CrPdAs in P-62m, hexagonal by r2SCAN meta-GGA => colour CIELAB (L*) 76, colour CIELAB (a*) -2, colour CIELAB (b*) -1, colour CIELAB (C*) 2
Cu$_2$ZnSiTe$_2$Se$_2$ in C2, monoclinic by r2SCAN meta-GGA (remark: signs depend on the cell's orientation) => piezoelectric stress coefficient (e14) 0.05 C/m², piezoelectric stress coefficient (e16) -0.04 C/m², piezoelectric stress coefficient (e21) 0.00 C/m², piezoelectric stress coefficient (e22) 0.03 C/m², piezoelectric stress coefficient (e23) 0.05 C/m², piezoelectric stress coefficient (e25) 0.05 C/m²
Sr$_2$PdZrO$_6$ in P2$_1$/c, monoclinic by r2SCAN meta-GGA => field gradient Vzz (Sr) -3.72 ×10²¹ V/m², field gradient's asymmetry (Sr) 0.69, quadrupole coupling size (Sr) 27.5 MHz, highest NQR line (Sr) 4.39 MHz, field gradient Vzz (Zr) 0.57 ×10²¹ V/m², field gradient's asymmetry (Zr) 0.64
Sr$_5$Pd$_2$Au in I4/mcm, tetragonal by r2SCAN meta-GGA (remark: metallic, and in good metals electrons carry most of the heat) => bulk over shear modulus 2.71, longitudinal sound speed 2.93 km/s, transverse sound speed 1.45 km/s, mean sound speed 1.63 km/s, Debye temperature 153 K, minimum lattice thermal conductivity 0.32 W/(m K)